Calculations on Ba₂CrNbO₆ (P6₃/mmc, hexagonal) with r2SCAN+U yield a shortest Nb–O distance of 1.95 Å, a shortest Cr–O distance of 1.96 Å and a shortest Ba–O distance of 2.75 Å.

Calculations on dicobalt silicide (P6̄2m, hexagonal) with optB86b-vdW+SOC yield a total magnetic moment per atom of 0.47 μ_B/atom.

Calculations on BaZnPF (P4/nmm, tetragonal) with r²SCAN yield a density-of-states mass of conduction electrons of 0.40 m0, a NC (300 K) of 6.5e+18 cm⁻³, an E_CB2 − E_CB1 of 1.12 eV, a hole mass of 0.62 m0, a density of states effective mass of holes of 3.2 m0 and a 300 K effective density of valence-band states NV of 1.5e+20 cm⁻³.

With r²SCAN, we obtain for a Hf_Al-Ga_Al pair in theta-alumina a metastable transition level ε(1+/0) measured from the VBM of 4.66 eV and a metastable transition level ε(0/1−) measured from the VBM of 4.33 eV.